Sr2Bi2Se5 [P-3m1], at 300 K | r2SCAN+rVV10 | grain-interior phonon thermal conductivity parallel to a at 100 nm grain size: 2.0 W/m-K | lattice thermal conductivity along the b axis within a single 100 nm grain: 2.0 W/m-K | lattice contribution to the thermal conductivity along c within one grain of size 100 nm: 0.49 W/m-K
orthorhombic Y2NiGe4 [Amm2] | r2SCAN | Re(ε) at 633 nm: 5.3 | imaginary permittivity ε″ at 633 nm: 20
rhombohedral InSe (0001) on top of BaO2H2 (001) | r2SCAN+rVV10 with HSE06 band edges | ΔE_v (film relative to the substrate): 0.334 eV | ΔE_c (film relative to the substrate): -5.02 eV
orthorhombic YFe2Al [Pmma] | r2SCAN | stiffness coefficient c44: 68.3 GPa | stiffness coefficient c55: 25.6 GPa | stiffness coefficient c66: 85.4 GPa
CaFe2O4-type SrSc2O4, 600 K | r2SCAN | lattice thermal conductivity (k_L): 3.7 W/m-K | isotope-pure lattice thermal conductivity (LTC): 3.7 W/m-K | lattice thermal conductivity of a polycrystal with 100 nm grains: 3.1 W/m-K | phononic thermal diffusivity: 1.2 mm²/s | constant-volume heat capacity: 3.13 MJ/(m³ K) | heat-capacity-weighted anharmonic linewidth (% of frequency): 4.0
tetragonal HfFePd6 [P4/mmm], -0.8% (001) biaxial strain | r2SCAN+rVV10 | magnetic moment per atom: 0.56 Bohr magnetons per atom
orthorhombic Tl2Cu2GeTe4 [Fmm2], (110) facet, 16.5 Å thick film | HSE06 | mean nearest-neighbour distance: 2.755 Å | z_max − z_min of the slab's atomic positions: 15.75 Å | minimum interatomic distance: 2.556 Å
orthorhombic Sr2CaIr [Pnma], (010) facet, 4.8 Å thick film | r2SCAN+SOC | vacuum work function: 2.59 eV
CdZnGe2P4 [I-4], Ge on Zn's site, in the growth that favours it most | r2SCAN with HSE06 band edges | E_f(q = +2, E_F = E_VBM): -0.75 eV | E_f(q = +1, E_F = E_VBM): 0.15 eV | E_f(q = 0, E_F = E_VBM): 1.35 eV | E_f(q = -1, E_F = E_VBM): 3.45 eV
Ba4H4At3Cl [I4mm] | PBEsol | bulk modulus B_0: 24 GPa
tetragonal Ca3Au2In [P4/mmm] | r2SCAN | N(E_F) with SOC: 0.56 per eV per atom
cubic HfFe4Ag [F-43m] | r2SCAN | N(E_F) with SOC: 0.36 per eV per atom
monoclinic NaInW2O8 [P2/c], 300 K | r2SCAN | heat-carrier mean free path (median): 19 nm | median group velocity of heat-carrying phonons: 2.1 km s⁻¹ | median τ_ph (heat carriers): 8.5 ps
CaLaBi [I4/mmm] | r2SCAN+rVV10 | Ca 3d partial density of states at the Fermi level per eV per Ca atom: 0.24 | La 5d partial density of states at the Fermi level per eV per La atom: 1.25 | La 4f partial density of states at the Fermi level per eV per La atom: 0.14 | Bi 6s partial density of states at the Fermi level per eV per Bi atom: 0.004 | Bi 6p partial density of states at the Fermi level per eV per Bi atom: 0.094
SrCuInSe3 [P21/m], (010) surface, 10.1 Å film | rMS-RPBEl | surface ionization potential (IP): 4.83 eV
HfTiInC [P-3m1] | r2SCAN | N(E_F) with SOC: 0.27 per eV per atom
rock-salt CaTe | Boltzmann equation in r2SCAN+rVV10 | Wigner coherence term as a fraction of the total lattice thermal conductivity at room temperature (r2SCAN, Boltzmann transport): 0.46 % | ratio of κ_L in the most conductive direction to that in the least conductive at room temperature (Boltzmann transport, r²SCAN): 1.00 | smallest principal value of the lattice thermal conductivity tensor at room temperature from the Boltzmann transport equation with r²SCAN: 11.62 W/m-K | mean relative phonon linewidth at room temperature (BTE, r2SCAN): 1.23 % | average lattice thermal conductivity at room temperature (r2SCAN+rVV10): 11.62 W/m-K
orthorhombic Nb3Mn [Immm] | r2SCAN | Im ε_inter at ħω = 0.5 eV: 106 | Im ε_inter at ħω = 0.75 eV: 85 | Im ε_inter at ħω = 1 eV: 63 | Im ε_inter at ħω = 1.25 eV: 51 | Im ε_inter at ħω = 1.5 eV: 40 | Im ε_inter at ħω = 2 eV: 27
I-42d MgSiAs2(100) on P63mc AlN(10-10) | r2SCAN+rVV10 | ideal work of separation (W_sep): 1.87 J/m^2 | shortest distance across the interface: 1.86 Å | dipole-induced potential shift at the interface: 0.69 eV
trigonal Pb3Nb2ZrO9 [P-3m1] | MACE-MPA-0 (machine-learned potential) | formation energy: -2.22 eV atom⁻¹
CaCu3Ge [Cmcm] | r2SCAN | C_abs/V of a small sphere in water (400–700 nm): 27 μm²/μm³ | C_abs/V of a small sphere in water (700–1350 nm): 4.3 μm²/μm³
RbKBr2 [R-3m] | PBEsol | lowest zone-center optical phonon frequency (negative if imaginary): 67.34 cm^-1 | direction-averaged optical dielectric constant: 2.603 | directionally averaged long-wavelength refractive index: 1.613 | double refraction (n_e − n_o): 0.002
monoclinic BaVO2(PO4) [P2_1/c], 300 K | r2SCAN | lattice thermal conductivity (k_L): 1.7 W/m-K | isotope-pure lattice thermal conductivity (LTC): 1.7 W/m-K | lattice thermal conductivity of a polycrystal with 100 nm grains: 1.4 W/m-K | phononic thermal diffusivity: 0.84 mm²/s | constant-volume heat capacity: 2.07 MJ/(m³ K) | heat-capacity-weighted anharmonic linewidth (% of frequency): 2.5
ScZrC [P21/c] | r2SCAN | principal EFG component V_zz at the Sc site: 0.69 ×10²¹ V/m² | EFG asymmetry parameter η at the Sc site: 0.78 | size of the Sc NMR quadrupolar coupling C_Q: 3.65 MHz | highest ν_NQR(Sc): 0.732 MHz | principal EFG component V_zz at the Zr site: -2.10 ×10²¹ V/m² | EFG asymmetry parameter η at the Zr site: 0.49
α-MnAs [P63/mmc] | r2SCAN | formation energy: -0.45 eV atom⁻¹ [lab value: formation enthalpy -14 kcal/mol (298 K)]
tetragonal Mg2CdZnO4 [I-42m], point defect Al_Mg | r2SCAN with HSE06 band edges (remark: further charges may be stable) | (+/0) charge transition level above the VBM: 2.92 eV | (+/0) charge transition level below the CBM: 0.07 eV
tetragonal CoPt6Cu [P4/mmm] | r2SCAN | logarithmic volume derivative of the magnetic moment: 0.35 | bulk modulus under hydrostatic loading: 244 GPa
tetragonal La4ScMg5 [P4/mmm] | r2SCAN | density of states at the Fermi level: 0.80 per eV per atom
Cs2Li2HfS4 [C222] | evGW@r2SCAN | calculated energy gap: 5.59 eV
Ag2CoIO6 [R-3], temperature: 300 | Boltzmann equation in PET-MAD, on a structure that the potential relaxed and DFT didn't | direction-averaged lattice thermal conductivity at room temperature from the phonon BTE with a machine-learning interatomic potential: 2.56 W/m-K | BTE-calculated κ_latt in the direction of easiest heat flow at room temperature (ML interatomic potential): 2.77 W/m-K | smallest principal value of the MLIP-based BTE lattice thermal conductivity tensor at room temperature: 2.46 W/m-K | lattice thermal conductivity anisotropy ratio κ_max/κ_min at room temperature (BTE, machine-learned potential): 1.13 | average lattice thermal conductivity without isotope scattering at room temperature from the Boltzmann transport equation with a machine-learned interatomic potential: 2.57 W/m-K | mean ratio of phonon linewidth to phonon frequency at room temperature from the Boltzmann equation with MLIP force constants: 7.10 %
tetragonal YRh2IrC [P4/mmm] | r2SCAN | nearest-neighbour Ir–C distance: 2.03 Å | nearest-neighbour Rh–C distance: 2.11 Å | nearest-neighbour Y–Rh distance: 2.93 Å
monoclinic CuInHfS3 [P2_1/m] | r2SCAN | m_e*[010]: 0.35 mₑ | m_e* at 2° from a: 2.1 mₑ | effective mass of electrons at an angle of 2° to the normal of the ab plane: 38 mₑ